First-principles data

PBEsol+D3 run on N2S3O in Cc finished: cell volume (24 atoms) = 385.4 Å³, volume per atom = 16.06 Å³
DFT (r2SCAN) run on Ba3 Hf1 O9 Ti2 in Cmm2, #35 finished: cell volume (Z = 2) = 406.2 Å³, volume per atom = 13.54 Å³
r²SCAN+rVV10 run on Ba2 O3 Sb1 Sc1 in P4/nmm, #129 finished: cell volume = 288.0 Å³, number of atoms in the cell = 14, volume per atom = 20.57 Å³
DFT (LDA) run on Cd1 Hg2 S1 Te2 in P3m1, #156 finished: cell volume (Z = 1) = 183.6 Å³